Calculated properties

| crystal | symmetry | case | theory | result |
|---|---|---|---|---|
| MgScCu₂Ga₂ | P-3m1 | - | r2SCAN+D3(BJ)-ATM+SOC | density of states N(E) averaged over approximately E_F ± 0.2 eV 0.397 states/eV per atom |
| face-centered cubic Zn | - | - | LDA | density of states N(E) averaged over approximately E_F ± 0.2 eV 0.277 states/eV per atom; average Fermi velocity 13.98 10⁵ m/s |
| Ni₈P | I4/mmm | - | PBEsol | density of states N(E) averaged over approximately E_F ± 0.2 eV 1.256 states/eV per atom; spin polarisation in the vicinity of the Fermi level -40.62 %; Hill shear modulus 80.09 GPa; VRH-averaged elastic modulus E 215.8 GPa; C11 385.4 GPa; C12 121.2 GPa |
| Ti₃BC₃ | P4/mmm | - | HISS | density of states N(E) averaged over approximately E_F ± 0.2 eV 0.168 states/eV per atom; Hill shear modulus 191.7 GPa; VRH-averaged elastic modulus E 459.6 GPa; C11 508.0 GPa; C12 121.4 GPa; C13 96.47 GPa |
| FePd2Ni6 | C2/m | (100) surface, 10.2 Å film | MS-PBEl | density of states N(E) averaged over approximately E_F ± 0.2 eV 0.870 states/eV per atom; spin polarisation in the vicinity of the Fermi level -62.29 %; largest local spin magnetic moment μ_spin 3.150 Bohr magnetons |
| TaCo₂Al₅ | I4/mmm | - | r2SCAN+rVV10 | density of states N(E) averaged over approximately E_F ± 0.2 eV 0.156 states/eV per atom |
| ordered Zr₀.₅Ti₀.₅SeTe | P-3m1 | - | LDA | density of states N(E) averaged over approximately E_F ± 0.2 eV 0.530 states/eV per atom |
| ZnSnBi2 | I-42d | +1.5% uniaxial strain along [001] | r2SCAN | density of states N(E) averaged over approximately E_F ± 0.2 eV 0.058 states/eV per atom; strain energy E_s 0.880 meV/atom; uniaxial stress (+ tensile, − compressive) 0.551 GPa |